Crystal, Symmetry, Functional, Formation energy per atom [eV atom⁻¹]
Nb3Te2, "I4/mmm, No. 139", r2SCAN meta-GGA, -0.41